First-principles data

GGA-PBEsol run on Ta2O5 (tantalum pentoxide) [Pmmn] finished: longest Ta bond length in the first coordination shell = 2.195 Å